Compound; Symmetry; Functional; Result
FeHfO₃; Cc; r²SCAN+U; "density 7.98 g/cm³; energy above competing phases 42 meV/atom"
SmTc₂Ge₂; I4/mmm; r2SCAN; "density 8.82 g/cm³; states at Fermi level 0.596 per eV per atom"
LaUS₂; R3̄m; r2SCAN; "density 7.65 g/cm³; energy above competing phases 25 meV/atom; cohesive energy 5.90 eV/atom; states at Fermi level 0.59 per eV per atom"
Cs₂TiSb₂S₆; P3̄; r²SCAN+rVV10; "density 3.94 g/cm³; energy above competing phases 19 meV/atom; cohesive energy 3.82 eV/atom"